trigonal Hf$_2$NbSe$_2$Te$_4$ (space group P3m1), uniaxial ε_[11-20] = +1.5%, ε$_⊥$ = 0; HSE12s; calculated VBM–CBM gap: 0.00 eV
orthorhombic Na$_2$Ga$_2$GeS$_6$ (space group Fdd2); HSEsol; calculated VBM–CBM gap: 3.88 eV; vs expt.: band gap = 3.29 eV (orthorhombic)